Q: What does r²SCAN+rVV10 give for lanthanum yttrium molybdenum oxide (LaYMo$_{2}$O$_{8}$) [I$\bar{4}$m2] (remark: doubtful: the cell and its end members may not have kept one structure)?
A: The mixing energy relative to LaMoO$_{4}$ and YMoO$_{4}$ in the I41/amd structure is 15.28 meV/atom.

Q: What does rev-vdW-DF2 give for Hf2Zr2SSe7 [P3m1]?
A: The formation energy is -1.43 eV/atom.

Task: estimate the r²SCAN+rVV10 result for a-La$_{0.37}$Ti$_{0.32}$Zr$_{0.31}$O$_{1.81}$ (remark: a learned potential made the glass).
Answer: density (d) 5.299 g/cm^3, Young's modulus 98.107 GPa, ⟨CN_cation⟩ 6.349, mean bond length ⟨d⟩ 2.225 angstrom and formation energy -3.625 eV/atom

Task: estimate the r²SCAN-L result for the Zn-Pd-Ga-Al compound Zn$_{3}$PdGa$_{2}$Al$_{3}$ [P$\bar{6}$2m].
Answer: cell volume per atom 15.9 A^3/atom